First-principles data

compound; symmetry; theory; result
GaIr3; Imm2; r2SCAN; ρλ product along the least favorable axis 15.2 ×10⁻¹⁶ Ω m²
Co2Te3; P-31c; r2SCAN+rVV10; "largest site-resolved magnetic moment 1.83 μB; μ_0M_s 0.00 T; spin polarization ratio at the Fermi energy (absolute value) 0.00 %; energetic preference for ferromagnetism over the lowest-lying alternative ordering -25 meV per magnetic atom"